Calculations on the (010) facet of orthorhombic WMo [Pmm2] (d_slab = 20.0 Å) with PBE yield a density of states within about 0.2 eV of the Fermi level of 0.636 states/eV per atom.
Calculations on RhAl3 [Pm-3m] with r2SCAN yield a density of states within about 0.2 eV of the Fermi level of 0.278 states/eV per atom and a mean Fermi velocity of 6.840 10⁵ m/s.